We ran PET-OMat-S+D3(BJ) (machine-learned potential) on LiAgCl2 (space group #160) and found that its volume of the conventional unit cell (hexagonal axes, 12 atoms) is 271.5 Å³.
When cubic perovskite BaTiO3 is calculated with GGA-PBE, the volume of the conventional unit cell (5 atoms) is 64.95 Å³.
We ran r²SCAN on MgAl6O10 (space group #8) and found that its volume of the conventional unit cell (136 atoms) is 1269 Å³ and its volume per atom is 9.330 Å³.
When InGaO3 (space group #155) is calculated with GGA-PBEsol, the volume of the conventional unit cell (hexagonal axes, 30 atoms) is 336.2 Å³.
We ran HSE on Co2NiPt2 (space group #160) and found that its volume of the conventional unit cell (hexagonal axes, Z = 3) is 203.4 Å³ and its volume per atom is 13.56 Å³.
When B3 AlAs is calculated with GFN1-xTB (tight binding), the volume of the conventional unit cell is 173.6 Å³ and the number of formula units Z is 4.
When CoSc7I12 (space group #148) is calculated with r2SCAN+rVV10, the volume of the conventional unit cell (hexagonal axes, Z = 3) is 1941 Å³.
We ran rSCAN on K2PtCl6 (space group P4/mnc) and found that its volume of the conventional unit cell (Z = 2) is 465.3 Å³.